Computed values

We ran r2SCAN on Y7Zr8N16 (R-3m) and found that its conventional cell volume (hexagonal axes, 93 atoms) is 1229 Å³.
When Ca5Os2H12 (calcium osmium hydride) (Cm, no. 8) is calculated with r2SCAN, the cell volume V (38 atoms) is 468.5 Å³ and the volume per atom is 12.33 Å³.
We ran PBEsol on ZnPSe (Pmn21, no. 31) and found that its volume of the conventional unit cell is 112.8 Å³ and its number of atoms in the cell is 6.
When Hf2ZrNi4Ge2Si2 (Imm2) is calculated with GAM, the unit cell volume is 311.4 Å³ and the number of atoms in the cell is 22.
We ran r2SCAN on CaMg3H4P4 (P2, no. 3) (remark: doubtful: it relaxed to a cell whose proportions differ from the given one's by over 8%) and found that its volume of the conventional unit cell is 217.3 Å³ and its number of atoms in the cell is 12.
We ran PBEsol on the V-W compound V4W3 (I4/mmm, no. 139) and found that its unit cell volume (14 atoms) is 197.4 Å³.
When CsCl-type caesium bromide (Pm-3m, no. 221) is calculated with r2SCAN+SOC, the cell volume (2 atoms) is 80.82 Å³.
We ran PET-OMat-S (machine-learned potential) on Zn2Si (zinc silicide) (Immm, no. 71) and found that its cell volume V is 94.88 Å³ and its number of formula units Z is 2.
When cotunnite-type lead difluoride is calculated with r2SCAN, the unit cell volume (Z = 4) is 191.5 Å³.
When CsRb2ReO4 (cesium rubidium rhenium oxide) (I-4, no. 82) is calculated with PET-OMat-S (machine-learned potential), the unit cell volume is 373.9 Å³, the number of atoms in the cell is 16 and the volume per atom is 23.37 Å³.
We ran r2SCAN on cubic germanium monotelluride (Fm-3m, no. 225) and found that its unit cell volume (Z = 4) is 212.4 Å³ and its volume per atom is 26.55 Å³.
When CaZnSSe (R3m) is calculated with PBEsol, the unit cell volume (hexagonal axes) is 315.0 Å³ and the number of formula units Z is 3.